{"compound": "Y2SnGe", "space_group": "Amm2, No. 38", "system": "(1+1) SL", "method": "GGA-PBEsol", "volume [A^3/atom]": 24}
{"compound": "NbCoRhIn", "space_group": "F-43m", "method": "r²SCAN", "interband part of Im ε(ω) at a photon energy of 3 eV": 26, "interband part of Im ε(ω) at a photon energy of 5 eV": 11}